Compound, Space group, Theory, Result
Rb2AgIrBr6, I4/m, HSEsol, formation energy -1.03 eV per atom
BaTaOsP2, I-4m2, DFT-r2SCAN, formation energy -0.83 eV per atom
CaNiO6Tc2, R3, r²SCAN+U, volume 11.2 Å³ per atom
BeMgTe2, I-42d, r²SCAN+rVV10, density 4.37 g/cm³; energy above competing phases 38 meV/atom; cohesive energy 3.38 eV/atom
Ge2Hg3O5, C2, DFT-r2SCAN, calculated Kane energy of the transition across the least direct gap 3.16 eV
NiP8, I-4, DFT-r2SCAN, volume 17.5 Å³ per atom
AgAlGeSe4, I-4, r²SCAN+rVV10, volume 24.8 Å³ per atom
GaNbTi2, Cmcm, DFT-r2SCAN, density 6.55 g/cm³; cohesive energy 5.02 eV/atom; states at Fermi level 0.78 per eV per atom
CdGeLa, P63mc, DFT-PBEsol, calculated band gap 0.00 eV
Ca5Ge3H, I4/mcm, DFT-PBE, formation energy -0.64 eV per atom
CdNa2S4Ti, I-4, DD-r²SCANH with spin-orbit coupling, excess of the least direct gap over the band gap by DD-r2SCANH 0.42 eV
As2Fe2K, I4/mmm, DFT-r2SCAN, formation energy -0.36 eV per atom